DFT results

| compound | space group | system | method | remark | result |
|---|---|---|---|---|---|
| AlFeGeMg₃O₈ | R3m | - | r2SCAN+U | - | total magnetic moment per atom 0.00 μ_B/atom |
| Br₂Ca₂Se | P3̄m1 | - | r2SCAN+rVV10 | - | electron band mass 0.63 m0 |
| FeO₃Ti | Cc | - | r2SCAN+U and HSE06 | signs depend on the cell's orientation | piezoelectric coefficient e11 1.26 C/m2; piezoelectric coefficient e12 -0.85 C/m2; piezoelectric coefficient e13 -0.06 C/m2; piezoelectric coefficient e15 2.30 C/m2; piezoelectric coefficient e24 2.27 C/m2; piezoelectric coefficient e26 -0.70 C/m2 |
| Sn2VI6 | C2/m | - | r2SCAN+U+rVV10 shifted to the HSE06 gap | - | calculated onset–gap separation (E_onset − E_gap) 0.30 eV; absorption threshold for vertical transitions at α = 10 μm⁻¹ 3.12 eV; direct absorption coefficient at 589 nm 0.00 per μm; ideal PCE at 0.5 μm absorber thickness (direct transitions only) 10.1 % |
| Al₆CoSi₂ | P6̄2m | - | r²SCAN | - | bare Drude plasma energy 5.13 eV; lowest principal unscreened plasma frequency 3.94 eV; lowest plasmon frequency 17.67 eV; αs (opaque sample) 36 %; fraction of daylight transmitted by a 10-nm-thick film 9 %; width of the photon-energy range with hyperbolic dispersion 0.00 eV |
| Ca5Rh2Ag2 | Cmce | - | r²SCAN | - | width of the photon-energy range with hyperbolic dispersion 0.00 eV; average interband dielectric loss factor ε″ over the 800–2500 nm band 36 |
| Al₂PSb | I4̄2d | - | HSE06+D3 | - | volume per atom 23.6 Å³ per atom |
| Br₈CoNa₃Tl₃ | R3̄m | - | r2SCAN+U+rVV10 | - | volume per atom 31.2 Å³ per atom |
| AlBNP | Pmc21 | +3% biaxial strain in the (100) plane | PBEsol | - | calculated smallest direct gap 0.723 eV |
| AgBiSeTe | P6₃mc | - | r2SCAN+rVV10 | - | occupied Te 5s band centre relative to the VBM -10.78 eV; number of 5p electrons per tellurium atom in filled states 4.6; occupied Te 5p band centre relative to the VBM -2.22 eV; number of 4p electrons per selenium atom in filled states 4.6; occupied Se 4p band centre relative to the VBM -2.57 eV |
| NbSb₂(201̄)/Ta₂N(112̄1̄) stack | - | - | r2SCAN+rVV10 | - | work per unit area to separate the interface into two free surfaces 2.66 J/m^2; minimum distance across the interface d_min 2.75 Å; contact potential difference Φ(NbSb₂) − Φ(Ta₂N) 0.598 eV |
| FeO₆PdPt₂ | Cmmm | - | r2SCAN+U | - | vib. free energy (50 K) 73 meV/atom; vib. free energy (100 K) 72 meV/atom; vib. free energy (200 K) 64 meV/atom; vib. free energy (298 K) 49 meV/atom; vib. free energy (600 K) -31 meV/atom; vib. free energy (1000 K) -191 meV/atom |
| AlCV₃ | Cmcm | - | r²SCAN | - | V root mean square displacement (1D RMSD) at 298 K 0.063 Å; Al root mean square displacement (1D RMSD) at 298 K 0.069 Å; C root mean square displacement (1D RMSD) at 298 K 0.065 Å |
| Cu₄InLa | Cmmm | - | HSE06 | - | lowest zone-center optical phonon frequency (negative if imaginary) 66.78 cm-1 |
| Nd2CuSbO7 | Imma | - | r2SCAN+U | 4f moments left out | total magnetic moment per atom 0.00 μ_B/atom |
| SZn | P3m1 | - | r²SCAN | - | elastic stiffness constant C11 129 GPa; elastic stiffness constant C12 59.5 GPa; elastic stiffness constant C13 45.0 GPa; elastic stiffness constant C33 148 GPa; elastic stiffness constant C44 30.3 GPa; elastic stiffness constant C14 0.0 GPa |
| Ca₂O₆ScTa | P4/mmm | - | r²SCAN | - | formation energy from the elements -3.36 eV/atom |
| Al₂Ga₃Zn₂ | Immm | - | r²SCAN | - | number of 3d electrons per zinc atom in filled states 9.9; centroid of the occupied Zn 3d PDOS (EF = 0) -7.77 eV; number of 4s electrons per gallium atom in filled states 1.2; centroid of the occupied Ga 4s PDOS (EF = 0) -6.24 eV; number of 4p electrons per gallium atom in filled states 2.4; centroid of the occupied Ga 4p PDOS (EF = 0) -4.00 eV |
| GaRu₂Sc₃ | P4/mmm | -1% equibiaxial strain in (001) | PBEsol+DMFT | - | maximum dynamically screened moment of a d shell in the paramagnetic state 0.019 μ_B; largest instantaneous d-shell moment m_inst 1.437 μ_B; QP mass enhancement 1.050 |
| WPt2Co | Cmcm | - | HSE06 | - | calculated band gap Eg 0.00 eV |
| NbO₅V | Ama2 | +2.4% equibiaxial strain in (001) | HSE06 | - | calculated band gap Eg 3.42 eV |
| NiAl(110)/NiO(100) stack | - | - | r2SCAN+rVV10 | this method failed a lab check: work of separation | work per unit area to separate the interface into two free surfaces 1.98 J/m^2 |
| BaMnSe₃ | P2₁/m | - | r2SCAN+rVV10 | - | total magnetic moment per atom 0.60 μ_B/atom |
| Fm-3m Pt(111) on P63mc BeO(0001)B, fit 3 | - | - | r2SCAN+rVV10 | this method failed a lab check: work of separation | work per unit area to separate the interface into two free surfaces 1.50 J/m^2 |